Q: What does PBE give for NaCl-type lanthanum arsenide?
A: The unit cell volume (8 atoms) is 237.7 Å³ and the volume per atom is 29.71 Å³.